DFT results

We ran r2SCAN on Ni3PdAl4 [P4/mmm] and found that its reflectance at 450 nm is 45 %, its reflectance at 550 nm is 31 %, its reflectance at 633 nm is 34 % and its reflectance at 650 nm is 39 %.
When Zr2Rh2Au [P4/mbm] is calculated with r2SCAN, the reflectance at 450 nm is 49 %, the reflectance at 550 nm is 46 %, the reflectance at 633 nm is 49 % and the reflectance at 650 nm is 49 %.
We ran r2SCAN on YAlSn [Cmcm] and found that its reflectance at 450 nm is 54 %, its reflectance at 550 nm is 54 %, its reflectance at 633 nm is 55 % and its reflectance at 650 nm is 55 %.
When Sc2Ir5SiB2 [P4/mbm] is calculated with r2SCAN, the reflectance at 450 nm is 47 %, the reflectance at 550 nm is 49 %, the reflectance at 633 nm is 44 % and the reflectance at 650 nm is 43 %.
When CuNiO2 [P63/mmc] is calculated with r2SCAN+U, the reflectance at 450 nm is 9 %, the reflectance at 550 nm is 20 %, the reflectance at 633 nm is 34 % and the reflectance at 650 nm is 34 %.
When Ca3Mg4Ag4 [Immm] is calculated with r2SCAN, the reflectance at 450 nm is 74 %, the reflectance at 550 nm is 76 %, the reflectance at 633 nm is 82 % and the reflectance at 650 nm is 83 %.
We ran r2SCAN on Heusler Ni2MnIn and found that its reflectance at 450 nm is 35 %, its reflectance at 550 nm is 52 %, its reflectance at 633 nm is 51 % and its reflectance at 650 nm is 51 %.
When Sc5Ir4Al [P4/mmm] is calculated with r2SCAN, the reflectance at 450 nm is 40 %, the reflectance at 550 nm is 51 %, the reflectance at 633 nm is 60 % and the reflectance at 650 nm is 61 %.
We ran r2SCAN on Au6InSn [I4/mmm] and found that its reflectance at 450 nm is 62 %, its reflectance at 550 nm is 67 %, its reflectance at 633 nm is 74 % and its reflectance at 650 nm is 75 %.
We ran r2SCAN on Ca3YAu4 [Im-3m] and found that its reflectance at 450 nm is 43 %, its reflectance at 550 nm is 37 %, its reflectance at 633 nm is 59 % and its reflectance at 650 nm is 62 %.
When Rh4Pd2Sn2B [I4/mmm] is calculated with r2SCAN, the reflectance at 450 nm is 57 %, the reflectance at 550 nm is 59 %, the reflectance at 633 nm is 63 % and the reflectance at 650 nm is 63 %.
When wurtzite mercury(II) telluride is calculated with r2SCAN+rVV10, the reflectance at 450 nm is 41 %, the reflectance at 550 nm is 35 %, the reflectance at 633 nm is 35 % and the reflectance at 650 nm is 35 %.
When Sr2ZnIn8 [P4/mmm] is calculated with r2SCAN, the reflectance at 450 nm is 76 %, the reflectance at 550 nm is 77 %, the reflectance at 633 nm is 80 % and the reflectance at 650 nm is 80 %.
We ran r2SCAN on Mg2Au3Zn [P4/mmm] and found that its reflectance at 450 nm is 85 %, its reflectance at 550 nm is 86 %, its reflectance at 633 nm is 83 % and its reflectance at 650 nm is 81 %.
We ran r2SCAN on LaIrPdSi2 [I-4m2] and found that its reflectance at 450 nm is 37 %, its reflectance at 550 nm is 51 %, its reflectance at 633 nm is 51 % and its reflectance at 650 nm is 50 %.
When Co3Cu2Al8 [Cmmm] is calculated with r2SCAN, the reflectance at 450 nm is 43 %, the reflectance at 550 nm is 46 %, the reflectance at 633 nm is 51 % and the reflectance at 650 nm is 52 %.